Calculated properties

Within r2SCAN+rVV10, Ba3SeTe2 in #164 is found to have an isochoric heat capacity (50 K) of 91.2 J/(mol K), an isochoric heat capacity (100 K) of 130.8 J/(mol K), an isochoric heat capacity (200 K) of 144.6 J/(mol K), an isochoric heat capacity (298 K) of 147.6 J/(mol K), an isochoric heat capacity (600 K) of 148.8 J/(mol K) and an isochoric heat capacity (1000 K) of 149.4 J/(mol K).
Within PBEsol+DMFT, CoFeTa10 in #139 is found to have an electronic heat capacity coefficient γ of 28.90 mJ/(mol K²).
Within r2SCAN+rVV10, La4ScSe8Y3 in #166 is found to have an energy above hull of 15 meV/atom, a cohesive energy of 5.61 eV/atom, a states at Fermi level of 0.51 per eV per atom, an unenhanced Sommerfeld coefficient of 19.2 mJ/(mol K²) and a density of 6.14 g/cm³.
Ag2CdSe2SnTe2 in #42 was studied in r2SCAN+rVV10, where its vibrational entropy (50 K) equals 88.8 J/(mol K), its vibrational entropy (100 K) equals 179.2 J/(mol K), its vibrational entropy (200 K) equals 300.0 J/(mol K), its vibrational entropy (298 K) equals 376.0 J/(mol K), its vibrational entropy (600 K) equals 513.6 J/(mol K) and its vibrational entropy (1000 K) equals 615.2 J/(mol K).
Within r2SCAN, harmonic, TiInB in P-6m2 is found to have a ratio of the lowest phonon gap's upper edge to its lower (1 if there is no gap) by r2SCAN of 1.49, a zero-point energy by r2SCAN of 61.2 meV per atom and a vibrational entropy at 298 K by r2SCAN of 71.4 J/(mol K).
AgCuSbTe3 in #11 was studied in r2SCAN+rVV10, where its energy above hull equals 48 meV/atom, its cohesive energy equals 2.99 eV/atom, its states at Fermi level equals 0.42 per eV per atom, its unenhanced Sommerfeld coefficient equals 5.88 mJ/(mol K²), its density equals 7.01 g/cm³ and its formation energy with spin-orbit coupling equals -0.046 eV/atom.
Within r²SCAN, Bi3CuZr5 in #193 is found to have a vibrational entropy (50 K) of 41.4 J/(mol K), a vibrational entropy (100 K) of 128.7 J/(mol K), a vibrational entropy (200 K) of 259.2 J/(mol K), a vibrational entropy (298 K) of 343.8 J/(mol K), a vibrational entropy (600 K) of 497.7 J/(mol K) and a vibrational entropy (1000 K) of 612.0 J/(mol K).
BeSnTh in #194 was studied in r²SCAN, where its energy above hull equals 0.0 meV/atom, its cohesive energy equals 4.81 eV/atom, its states at Fermi level equals 0.19 per eV per atom, its unenhanced Sommerfeld coefficient equals 1.32 mJ/(mol K²), its density equals 8.82 g/cm³ and its formation energy with spin-orbit coupling equals -0.480 eV/atom.
Within r2SCAN+rVV10, Hf2Se6Ta in #12 is found to have an energy above hull of 45 meV/atom, a cohesive energy of 5.51 eV/atom, a states at Fermi level of 0.29 per eV per atom, an unenhanced Sommerfeld coefficient of 6.21 mJ/(mol K²), a density of 7.60 g/cm³ and a formation energy with spin-orbit coupling of -1.297 eV/atom.
In3MnPd12 in #123 was studied in r²SCAN, where its energy above hull equals 24 meV/atom, its cohesive energy equals 4.17 eV/atom, its states at Fermi level equals 0.67 per eV per atom, its unenhanced Sommerfeld coefficient equals 25.3 mJ/(mol K²) and its density equals 11.09 g/cm³.
Within r2SCAN, quasi-harmonic to first order, at constant pressure, with the electrons' part, if any, Al6Ca3MgO12 in #160 is found to have a heat capacity at constant pressure at 300 K by r2SCAN of 381 J/(mol K).
Sc4CuAg2Al in R-3m was studied in r²SCAN, where its energy above hull equals 20 meV/atom, its cohesive energy equals 3.98 eV/atom, its states at Fermi level equals 0.71 per eV per atom, its unenhanced Sommerfeld coefficient equals 13.36 mJ/(mol K²) and its density equals 5.27 g/cm³.
Within r²SCAN, AgAs4Ir3La2 in #115 is found to have an energy above hull of 78 meV/atom, a cohesive energy of 5.18 eV/atom, a states at Fermi level of 0.46 per eV per atom, an unenhanced Sommerfeld coefficient of 10.8 mJ/(mol K²), a density of 10.82 g/cm³ and a formation energy with spin-orbit coupling of -0.815 eV/atom.
a (001)-oriented SnV surface in #139 (7.4-Å-thick slab) was studied in PBEsol+DMFT, where its electronic heat capacity coefficient γ equals 4.506 mJ/(mol K²).
Within r²SCAN, AlN3Sc2 in #164 is found to have an entropy at 298.15 K of 83.22 J/(mol K).
Within r²SCAN, O3PrRh in #62 is found to have an isochoric heat capacity (50 K) of 15.5 J/(mol K), an isochoric heat capacity (100 K) of 42.0 J/(mol K), an isochoric heat capacity (200 K) of 79.5 J/(mol K), an isochoric heat capacity (298 K) of 99.0 J/(mol K), an isochoric heat capacity (600 K) of 117.0 J/(mol K) and an isochoric heat capacity (1000 K) of 122.0 J/(mol K).
Within r²SCAN, HfIrRhSn in #119 is found to have an energy above hull of 52 meV/atom, a cohesive energy of 6.32 eV/atom, a states at Fermi level of 0.16 per eV per atom, an unenhanced Sommerfeld coefficient of 1.48 mJ/(mol K²), a density of 14.65 g/cm³ and a formation energy with spin-orbit coupling of -0.770 eV/atom.
AsPSiZn in #24 was studied in r²SCAN, where its vibrational entropy (50 K) equals 8.8 J/(mol K), its vibrational entropy (100 K) equals 30.4 J/(mol K), its vibrational entropy (200 K) equals 72.0 J/(mol K), its vibrational entropy (298 K) equals 104.4 J/(mol K), its vibrational entropy (600 K) equals 168.8 J/(mol K) and its vibrational entropy (1000 K) equals 218.8 J/(mol K).
In6Pd in #123 was studied in r²SCAN, where its cohesive energy equals 2.80 eV/atom, its states at Fermi level equals 0.44 per eV per atom, its unenhanced Sommerfeld coefficient equals 7.28 mJ/(mol K²) and its density equals 7.69 g/cm³.
Ir3TiZr2 in #71 was studied in r²SCAN, where its energy above hull equals 0.0 meV/atom, its cohesive energy equals 7.24 eV/atom, its states at Fermi level equals 0.31 per eV per atom, its unenhanced Sommerfeld coefficient equals 4.44 mJ/(mol K²), its density equals 13.01 g/cm³ and its formation energy with spin-orbit coupling equals -0.990 eV/atom.
NbS2Se4Sn2 in #156 (-2.4% biaxial strain parallel to (0001)) was studied in PBEsol+DMFT, where its electronic heat capacity coefficient γ equals 12.519 mJ/(mol K²).
Within PET-OMAD-S (machine-learned potential), AuO2Sc in #166 is found to have a lowest optical phonon at the zone centre (negative if imaginary) of 103.9 cm⁻¹, a mean linear thermal expansion coefficient at 300 K of 6.359 10⁻⁶/K, a thermal expansion coefficient across the c axis at 300 K of 9.403 10⁻⁶/K, a thermal expansion coefficient along the c axis at 300 K of 0.269 10⁻⁶/K, a mean Grüneisen parameter at 300 K of 1.083 and a heat capacity at constant pressure at 300 K of 80.84 J/(mol K).
NbW7 in #123 (uniaxial [110] strain of +1.2%) was studied in PBEsol+DMFT, where its electronic heat capacity coefficient γ equals 7.208 mJ/(mol K²).
Within r²SCAN, δ-Al3Pd2 is found to have an isochoric heat capacity (50 K) of 22.5 J/(mol K), an isochoric heat capacity (100 K) of 64.0 J/(mol K), an isochoric heat capacity (200 K) of 101.5 J/(mol K), an isochoric heat capacity (298 K) of 113.0 J/(mol K), an isochoric heat capacity (600 K) of 121.5 J/(mol K) and an isochoric heat capacity (1000 K) of 123.5 J/(mol K).
Within r²SCAN, Mg5In5Sn2 in C2/m is found to have an energy above hull of 78 meV/atom, a cohesive energy of 2.34 eV/atom, a states at Fermi level of 0.37 per eV per atom, an unenhanced Sommerfeld coefficient of 10.4 mJ/(mol K²), a density of 5.46 g/cm³ and a formation energy with spin-orbit coupling of -0.081 eV/atom.
monoclinic yttrium sesquioxide (Y2O3) in #12 was studied in r²SCAN, where its vibrational entropy (50 K) equals 6.0 J/(mol K), its vibrational entropy (100 K) equals 24.5 J/(mol K), its vibrational entropy (200 K) equals 67.5 J/(mol K), its vibrational entropy (298 K) equals 104.0 J/(mol K), its vibrational entropy (600 K) equals 181.5 J/(mol K) and its vibrational entropy (1000 K) equals 243.0 J/(mol K). Measurements on Y2O3 (cubic, Ia-3) find a standard entropy of 99 J/(mol K) (298 K).
RhSn in #194 was studied in GGA-PBEsol, where its lowest optical phonon at the zone centre (negative if imaginary) equals 146.9 cm⁻¹, its mean linear thermal expansion coefficient at 300 K equals 6.314 10⁻⁶/K, its mean Grüneisen parameter at 300 K equals 1.332, its heat capacity at constant pressure at 300 K equals 48.70 J/(mol K) and its entropy at 298.15 K equals 76.02 J/(mol K).
Al3CoSn2Y3 in #189 was studied in r²SCAN, where its energy above hull equals 57 meV/atom, its cohesive energy equals 4.46 eV/atom, its states at Fermi level equals 0.32 per eV per atom, its unenhanced Sommerfeld coefficient equals 6.84 mJ/(mol K²), its density equals 5.55 g/cm³ and its formation energy with spin-orbit coupling equals -0.645 eV/atom.
Within r2SCAN+rVV10, chalcopyrite As2MgSn is found to have an isochoric heat capacity (50 K) of 30.8 J/(mol K), an isochoric heat capacity (100 K) of 60.4 J/(mol K), an isochoric heat capacity (200 K) of 85.6 J/(mol K), an isochoric heat capacity (298 K) of 92.8 J/(mol K), an isochoric heat capacity (600 K) of 98.0 J/(mol K) and an isochoric heat capacity (1000 K) of 99.2 J/(mol K).
Within r2SCAN+rVV10, non-crystalline La0.59Hf0.41O1.077N0.419 (remark: a learned potential made the glass) is found to have a vibrational entropy at 300 K of 2.96 k_B per atom and a zero-point energy of 55.8 meV/atom.
Within r²SCAN, Ba4Cd3Tl in I4/mmm is found to have an energy above hull of 0.0 meV/atom, a cohesive energy of 2.07 eV/atom, a states at Fermi level of 0.74 per eV per atom, an unenhanced Sommerfeld coefficient of 13.92 mJ/(mol K²), a density of 5.94 g/cm³ and a formation energy with spin-orbit coupling of -0.409 eV/atom.
CuLuRbSe3 in #63 was studied in r2SCAN+rVV10, where its energy above hull equals 30 meV/atom, its cohesive energy equals 4.29 eV/atom, its states at Fermi level equals 0.72 per eV per atom, its unenhanced Sommerfeld coefficient equals 10.20 mJ/(mol K²) and its density equals 5.97 g/cm³.